First-principles data

- orthorhombic K3BrF2 (space group Immm, #71): r2SCAN+rVV10 E above hull 27 meV per atom, E_coh 3.61 eV per atom, calculated density 2.65 g/cm^3